First-principles data

InGa5Al2S8 [P3m1, no. 156]
functional: PBE+D3(BJ)
unit cell volume: 351.0 Å³
number of atoms in the cell: 16

Co2GeSi [P21, no. 4]
functional: MACE-MPA-0 (machine-learned potential)
unit cell volume: 92.31 Å³
number of formula units Z: 2

Li3SbS4 [I-42m, no. 121]
functional: r²SCAN+rVV10
unit cell volume (16 atoms): 342.9 Å³
volume per atom: 21.43 Å³

Zr7In3N2 [Cmmm, no. 65]
functional: r²SCAN
unit cell volume (24 atoms): 457.7 Å³

V3Fe2 [P4/mmm]
functional: SevenNet-0 (machine-learned potential)
unit cell volume: 122.1 Å³
number of atoms in the cell: 10
volume per atom: 12.21 Å³

VRu [Pmma, no. 51]
functional: r²SCAN
unit cell volume: 161.2 Å³
number of formula units Z: 6

CsCaYF6 [Imma, no. 74]
functional: r²SCAN
unit cell volume: 785.2 Å³
number of formula units Z: 4

Rb2BaW2O8 [R-3m, no. 166]
functional: r²SCAN
unit cell volume (hexagonal axes, Z = 3): 716.8 Å³

Zr4C2SSe [P-6m2]
functional: HSE
unit cell volume: 125.9 Å³
number of formula units Z: 1

Mo3MnAl2 [P4mm, no. 99]
functional: MACE-MPA-0 (machine-learned potential)
unit cell volume: 87.56 Å³
number of atoms in the cell: 6

cubic AlAs
functional: GGA-PBE
unit cell volume: 188.5 Å³
number of atoms in the cell: 8

Pd2CuIn [P3m1, no. 156]
functional: GGA-PBEsol
unit cell volume: 61.94 Å³
number of formula units Z: 1
volume per atom: 15.48 Å³

KHCl2 [I4/mcm, no. 140]
functional: r²SCAN
unit cell volume: 376.8 Å³
number of formula units Z: 4
volume per atom: 23.55 Å³

calciotantite (CaTa4O11)
functional: r²SCAN
unit cell volume: 411.8 Å³
number of atoms in the cell: 32

CsMnFeF6 [Imma, no. 74]
functional: PBE+U
unit cell volume: 625.0 Å³
number of formula units Z: 4

Cs2YScS4 [P-3m1]
functional: SevenNet-l3i5 (machine-learned potential)
unit cell volume: 222.4 Å³
number of atoms in the cell: 8